DFT results

Rb2NpBr6 in P4/mnc; r2SCAN+U; average net Bader charge per Rb atom 0.88 e; average net Bader charge per Np atom 2.16 e; average net Bader charge per Br atom -0.65 e
Cu2HfTe3 in C2/m, at 600 K; r²SCAN; median heat-carrier speed in the most thermally conductive direction 1.4 km s⁻¹; median lifetime of heat-carrying phonons along the direction of highest thermal conductivity 9.5 ps
Sr3Sc2TeO9 in P-3m1, free holes; r2SCAN+SOC; 600 K Seebeck coefficient when doped to 1e+18 carriers per cubic centimeter 750 uV/K; 600 K Seebeck coefficient when doped to 1e+19 carriers per cubic centimeter 552 uV/K; 600 K Seebeck coefficient when doped to 1e+20 carriers per cubic centimeter 358 uV/K; 600 K Seebeck coefficient when doped to 1e+21 carriers per cubic centimeter 184 uV/K
LiTbSe2 in R-3m, Tb antisite on the Li site (TbLi), in the growth environment that most promotes this defect; r2SCAN with HSE06 band edges (remark: further charges may be stable); E_f(q = +2, EF = E_VBM) -4.04 eV; E_f(q = +1, EF = E_VBM) -1.79 eV; E_f(q = 0, EF = E_VBM) 0.50 eV
SnMoO2F6 in Amm2; r2SCAN+U+rVV10; magnetic moment per atom 0.00 Bohr magnetons per atom
Ga2CrVO6 in R3; r2SCAN+U; Psp 93.0 μC/cm²; upper-bound estimate of the polarization reversal barrier Eb 127 meV/atom
FeRuRhGe in F-43m; GGA-PBEsol; elastic constant C12 190.8 GPa; elastic constant C44 107.8 GPa; maximum local spin moment 3.060 Bohr magnetons; ν_VRH 0.330; polycrystalline longitudinal elastic wave velocity vl 5.845 km s⁻¹; isotropic aggregate VS 2.943 km s⁻¹
BaZn2SnBi in P4/nmm; r2SCAN+rVV10; Ba 5d partial density of states at the Fermi level per eV per Ba atom 0.15; Zn 3d partial density of states at the Fermi level per eV per Zn atom 0.006; Sn 5s partial density of states at the Fermi level per eV per Sn atom 0.008; Sn 5p partial density of states at the Fermi level per eV per Sn atom 0.36; Bi 6s partial density of states at the Fermi level per eV per Bi atom 0.029; Bi 6p partial density of states at the Fermi level per eV per Bi atom 0.41
Ag3MnF7, (010) film, about 11 Å thick (on the ordered crystal's own axes), with Na for the outermost Ag; GGA-PBEsol; magnetic moment per atom 0.27 Bohr magnetons per atom
orthorhombic Ca3SiO(100) on a cubic Si(110) substrate; r2SCAN+rVV10 with HSE06 band edges; Ev(film) - Ev(substrate) 0.787 eV; Ec(film) - Ec(substrate) 0.225 eV
MgIn2Al in I-4m2; r²SCAN; real dielectric function ε1(633 nm) -47; imaginary part of the dielectric function at 633 nm 19
Ba2La2MnW2O12 in R-3m; r2SCAN+SOC; orbital moment per Mn atom (M ∥ a) 0.011 Bohr magnetons; orbital moment per W atom (M ∥ a) -0.005 Bohr magnetons
Al4NP2As in R3m; r²SCAN; lowest ω_opt(Γ) (< 0 if imaginary) 75.52 1/cm
zinc blende ZnPo; r2SCAN+rVV10; shear elastic modulus 19.8 GPa; elastic modulus 51.7 GPa; Poisson's coefficient ν 0.31; ρ 7.33 g/cm3; bulk modulus 44.6 GPa; A^U 0.76; vs measured: density = 7.2 g/cm³ (sphalerite)
MoO3-II, (001) biaxial strain, ε = +3%; rVV10; lowest ω_opt(Γ) (< 0 if imaginary) 96.54 1/cm
SnTiNb2S8 in C2; r2SCAN+D3(BJ); unit-cell edge length a 11.46 angstrom; b lattice parameter 7.121 angstrom; c lattice constant 6.084 angstrom; ρ 4.072 g/cm3; cell angle beta (conventional cell) 90.13 deg; average interlayer spacing 5.731 angstrom
SrMo2Si2C in P4/mmm; r²SCAN; plasma frequency 3.55 eV; root-mean-square Fermi velocity 4.48 ×10⁵ m/s; product of resistivity and mean free path 18.1 ×10⁻¹⁶ Ω m²; lowest plasma frequency ωp 2.41 eV; largest intraband plasma frequency 4.01 eV; resistivity × MFP along the best axis 13.9 ×10⁻¹⁶ Ω m²
Ti3Sn7O20 in Cmmm, F replacing O (FO), Wyckoff position 8o (0.2, 0, 0.3), growth conditions most favorable for the defect; r2SCAN with HSE06 band edges (remark: further charges may be stable); energy of defect formation with the Fermi level at the gap centre -0.71 eV
KCuThS3 in Cmcm, conduction electrons; r2SCAN+SOC; (S²σ/τ)_max at T = 300 K 4.5 ×10¹⁰ W/(m K² s); (S²σ/τ)_max at T = 600 K 11 ×10¹⁰ W/(m K² s); (S²σ/τ)_max at T = 900 K 17 ×10¹⁰ W/(m K² s)
NaGaSn2Br6 in R3; r2SCAN+rVV10; electron effective mass in the ab plane 1.2 m_0; electron effective mass along the c axis 0.92 m_0
melt-quenched amorphous Te-Ge-Se (33 at.% Ge and 22 at.% Se, balance Te); r2SCAN+rVV10 (remark: a learned potential made the glass); mass density 5.10 g/cm3
Sr2AlWO6 in I4/mmm; r2SCAN+U; vibrational free energy at 50 K 64 meV/atom; vibrational free energy at 100 K 62 meV/atom; vibrational free energy at 200 K 52 meV/atom; vibrational free energy at 298 K 34 meV/atom; vibrational free energy at 600 K -56 meV/atom; vibrational free energy at 1000 K -233 meV/atom
CsAgMoBr6 in C2; HSE; theoretical band gap Eg 0.82 eV
CsAsSe2 in Pbca; r2SCAN+rVV10 shifted to the HSE06 gap; refractive index in the long-wavelength limit 2.42; high-frequency dielectric constant 5.84; refractive index at a wavelength of 589 nm 2.74; birefringence in the long-wavelength limit 0.212; double refraction for 589 nm light 0.194; direct absorption onset at α = 1 μm⁻¹ 2.21 eV